First-principles data

zirconium rhodium carbide Zr4RhC2 (space group Cmcm); r2SCAN; field gradient Vzz (Rh): -14.8 ×10²¹ V/m²; field gradient's asymmetry (Rh): 0.38; field gradient Vzz (C): 0.26 ×10²¹ V/m²; field gradient's asymmetry (C): 0.48
yttrium tin phosphide Y5Sn3P (space group P6_3/mcm); r2SCAN; field gradient Vzz (Sn): 11.3 ×10²¹ V/m²; field gradient's asymmetry (Sn): 0.04; field gradient Vzz (P): -1.30 ×10²¹ V/m²; field gradient's asymmetry (P): 0.00